Experimental results

[measured] Rh0.85Ru0.15: Sommerfeld coefficient = 4.6 mJ/(mol K²)
[measured] Sc (about 99.8% purity, specimen I): Sommerfeld coefficient = 11 mJ/(mol K²)
[measured] Nb0.85Ta0.15: Sommerfeld coefficient = 7.3 mJ/(mol K²)
[measured] UCu5.5Al6.5 (I4/mmm, ThMn12 type, approximate, heavy fermion state): Sommerfeld coefficient = 400 mJ/(mol K²)
[measured] CeCu2Si2 (magnetically ordered state): Sommerfeld coefficient = 1000 mJ/(mol K²)
[measured] CeB6 (cubic): Sommerfeld coefficient = 220 mJ/(mol K²)
[measured] CeN (Fm-3m, NaCl type): Sommerfeld coefficient = 8.3 mJ/(mol K²)
[measured] CePd5Al2: Sommerfeld coefficient = 56 mJ/(mol K²)
[measured] Mn3Ge (fit over 2-15 K): Sommerfeld coefficient = 22 mJ/(mol K²)
[measured] Ag (low-temperature limit): Sommerfeld coefficient = 0.6 mJ/(mol K²)
[measured] Nb2C (orthorhombic): Sommerfeld coefficient = 0.84 mJ/(mol K²)
[measured] PrOs4Sb12 (skutterudite, approximate): Sommerfeld coefficient = 600 mJ/(mol K²)